Calculated properties

Pt3 Pu1 Rb2 S6 in Fmmm, #69 was studied in r2SCAN+rVV10, where its mean energy of the filled plutonium 5f states measured from the valence band edge equals -0.84 eV, its sulfur 3p occupation number per atom equals 4.5 and its mean energy of the filled sulfur 3p states measured from the valence band edge equals -2.80 eV.
Within r2SCAN+U, a random solid solution of Ti0.5In1.5O3 in C2/c, #15 is found to have a cell volume per atom of 12 Å³ per atom.
Within r2SCAN with HSE06 band edges, fluorine incorporated on the oxygen sublattice (F_O) in Hf7 O16 Zr1 in P1, #1 (site 1a at 0.19 0.55 0.4) is found to have a 300 K emission peak width (FWHM) for capture of a VBM hole by the 0 charge state of 0.63 eV.
A 2D form of Ga1 In3 Se4 in Pm, #6 (2 layers) was studied in r2SCAN+D3(BJ) (remark: doubtful), where its E_vac − E_CBM equals 4.5 eV.
Within r2SCAN+rVV10, Au1 In1 S2 in I-42m, #121 is found to have a bulk modulus K of 28 GPa.
MgLa2SiO6 in R-3 was studied in r2SCAN, where its static dielectric constant κ equals 25.
Within r2SCAN+rVV10, Br3 I2 Tl5 in C2/m, #12 is found to have an elastic constant C11 of 28.2 GPa, an elastic constant C12 of 19.9 GPa, an elastic constant C13 of 10.3 GPa, an elastic constant C22 of 22.6 GPa, an elastic constant C23 of 11.1 GPa and an elastic constant C33 of 29.9 GPa.
R3m BaTiO3(11-20) on Fm-3m RbF(100) was studied in r2SCAN+rVV10, where its work of separation W_sep equals 0.59 J m-2, its shortest nearest-neighbour distance across the interface equals 2.17 Å and its dipole-induced potential shift at the interface equals 2.84 eV.
Bi1 S3 Sc1 in P2_1/m, #11 (temperature: 300) was studied in r2SCAN+rVV10, where its largest eigenvalue of κ_lat (r2SCAN, phonon BTE, T = 300 K) equals 3.79 W/m·K, its isotopically pure average lattice thermal conductivity at room temperature (r2SCAN, BTE) equals 2.40 W/m·K, its Γ_4ph/Γ_total of heat-carrying phonons at room temperature (r2SCAN, BTE) equals 10.9 %, its phonon mean free path at 50% cumulative lattice thermal conductivity at room temperature (BTE, r2SCAN) equals 12.6 nm, its r2SCAN-BTE κ_l ∥ a at room temperature equals 1.75 W/m·K and its lattice thermal conductivity along the b axis at room temperature (BTE, r2SCAN) equals 3.79 W/m·K.
In1 Mg2 Tl1 in R-3m, #166 was studied in r2SCAN, where its cell volume per atom equals 24 Å³ per atom.
Within r2SCAN, N2 O1 Sr1 W1 in Pca2_1, #29 (at 300 K) is found to have a median phonon mean free path for heat conduction of 18 nm, a median group speed of heat-conducting phonon modes of 2.8 km s⁻¹ and a κ-weighted median phonon relaxation time of 7.0 ps.
Cd2PdF8 in C2/m was studied in HSE06, where its calculated direct band gap equals 4.10 eV and its calculated energy gap including spin-orbit interaction equals 4.06 eV.
Pr(0001) on a Rb2PtCl6(110) substrate was studied in r2SCAN+rVV10, where its shortest nearest-neighbour distance across the interface equals 2.84 Å and its dipole-induced potential shift at the interface equals -2.00 eV.
Within r2SCAN, La2Cu(SeO3)4 in P21/c is found to have a pressure derivative of the band gap of 8.4 meV/GPa, a calculated volume deformation potential of the band gap a_V of -0.38 eV, a calculated direct-gap volume deformation potential a_V of -0.41 eV, a logarithmic volume derivative of the magnetic moment of -0.03 and a B of 45.8 GPa.
Within r2SCAN, ScNbIr2Bi2 in Pmn21 is found to have a u_rms(Sc) along a at 298 K of 0.071 Å, a root-mean-square displacement of scandium atoms along b at 298 K of 0.076 Å, a Sc c-axis RMS displacement at 298 K of 0.074 Å, a u_rms(Nb) along a at 298 K of 0.064 Å, a root-mean-square displacement of niobium atoms along b at 298 K of 0.062 Å and a Nb c-axis RMS displacement at 298 K of 0.061 Å.
Al1 C2 Cr2 Ti1 in P6_3/mmc, #194 (+3.38% shear strain between [11-20] and [0001]) was studied in PBEsol+DMFT, where its maximum long-time d-shell magnetic moment in the paramagnetic phase equals 0.564 μ_B, its largest instantaneous d-shell magnetic moment equals 1.983 μ_B and its QP mass enhancement equals 1.534.
Bi2 Ca4 S1 in I4/mmm, #139 was studied in r2SCAN+rVV10, where its elastic constant C11 equals 101 GPa, its elastic constant C12 equals 5.0 GPa, its elastic constant C13 equals 16.1 GPa, its elastic constant C33 equals 96.1 GPa, its elastic constant C44 equals 19.6 GPa and its elastic constant C66 equals 17.1 GPa.
KPa2O5F in P4/mmm was studied in r2SCAN, where its conduction-band effective mass parallel to the ab plane equals 9.9 m_e and its electron effective mass along [001] equals 14 m_e.
Within the RPA on a second structure type (on r2SCAN's orbitals), Ag1 Cu1 I2 in I-42d, #122 is found to have a ΔE_RPA (α-NaFeO2 type − this phase) of 110 meV/atom and an abs(E_RPA − E_RPA(α-NaFeO2-type)) of 110 meV/atom.
Within r2SCAN+rVV10, As2 Te5 in C2/m, #12 is found to have an As 4s projected DOS at the Fermi level (states/eV per As atom) of 0.009, an As 4p projected DOS at the Fermi level (states/eV per As atom) of 0.025, a Te 5s projected DOS at the Fermi level (states/eV per Te atom) of 0.003 and a Te 5p projected DOS at the Fermi level (states/eV per Te atom) of 0.040.
Ba4 Cl5 P1 in Immm, #71 was studied in r2SCAN+rVV10, where its minimum barium–chlorine bond distance d_min equals 3.07 Å and its minimum barium–phosphorus bond distance d_min equals 3.18 Å.
Within HSE06, As1 Zr2 in I4/mmm, #139 (-2% uniaxial strain along [001]) is found to have a softest optical mode frequency at q = 0 (negative if unstable) of 97.38 cm⁻¹.
Ac1 Au2 Rb1 Sb2 in P-3m1, #164 was studied in r2SCAN+rVV10, where its formation enthalpy equals -0.8 eV/atom.
Within r2SCAN+rVV10, Cd1 Pu1 Sb2 in P4/nmm, #129 is found to have an average Bader volume of Pu of 22.8 Å^3, an average Bader volume of Cd of 21.2 Å^3 and an average Bader volume of Sb of 29.4 Å^3.